Calculated properties

At the r²SCAN + spin-orbit coupling level, CaCdGe [P-62m] (remark: The undoped crystal's own electrons and holes change the coefficient by 10 μV/K or more up to 10²⁰ per cm³ at 300 K, up to 10²⁰ at 600 K and up to 10²⁰ at 900 K, and the second set's often at heavier doping and lower temperature too. Those values, of which some even have their sign reversed, hang on the overlap, and on giving electrons and holes the same relaxation time. r2SCAN can close a real gap. HSE06 gives these bands no gap) shows a 300 K conductivity-to-relaxation-time ratio (undoped) of 17 ×10¹⁸ per Ω m s, a 600 K conductivity-to-relaxation-time ratio (undoped) of 20 ×10¹⁸ per Ω m s and a 900 K conductivity-to-relaxation-time ratio (undoped) of 26 ×10¹⁸ per Ω m s.
According to MVS, ThSi2-type YSi2 [I41/amd] has a mean density of states in a window of roughly ±0.4 eV centred on EF of 0.412 states/eV per atom.
According to PBEsol, Mg2SSe2Zn [P3m1] (remark: without LO-TO splitting) has an ω_max(Γ) of 373 cm^-1.
At the r2SCAN level, Ga3In2O7 [P21/m] shows a cell volume per atom of 11.9 Å³/atom.
According to r²SCAN+D3(BJ), H2Mg2O3 [P-3m1] (remark: without LO-TO splitting) has an ω_max(Γ) of 3888 cm^-1.
According to PBE0, the Si_Ga-H_i associate in monoclinic Ga2O3 has a transition level (2+/0) above Ev of 4.38 eV.
According to r2SCAN, Sr2Ir4SnAs3 [P-4m2] has a number of 4s electrons per arsenic atom in filled states of 1.6, a normalized first moment of the occupied As 4s projected density of states about EF of -12.27 eV, a number of 4p electrons per arsenic atom in filled states of 3.6 and a normalized first moment of the occupied As 4p projected density of states about EF of -4.81 eV.
According to r²SCAN's bands fitted to HSE06's (with spin-orbit coupling), Cd2InLiTe4 [I-42m] has an electronic band gap used (HSE06 hybrid functional, spin-orbit effects included) of 1.85 eV.
According to r²SCAN+rVV10, Se4Br2 [C2] has a bulk modulus B0 of 13 GPa.
At the r2SCAN level, OSSrZn [Cmc21] shows an rms atomic displacement of strontium per Cartesian direction at 298 K of 0.096 Å, an rms atomic displacement of zinc per Cartesian direction at 298 K of 0.096 Å, an rms atomic displacement of oxygen per Cartesian direction at 298 K of 0.095 Å and an rms atomic displacement of sulfur per Cartesian direction at 298 K of 0.092 Å.
According to r²SCAN+rVV10 shifted to the HSE06 gap, C6F4O2 [P21/c] has a threshold energy for direct absorption of 1 per micrometer of 2.77 eV, a calculated optical absorption onset relative to Eg of 0.03 eV, a threshold energy for direct absorption of 10 per micrometer of 3.42 eV, an absorption coefficient at 589 nm from direct transitions of 0.00 per μm and an ideal solar conversion efficiency of a 0.5 micron thick PV cell without phonon-assisted absorption of 7.4 %.
According to r2SCAN, Pd5Pt4 [I4/mmm] has a hyperbolic window width of 0.00 eV and an avg. Im ε_inter for λ from 800 to 2500 nm of 38.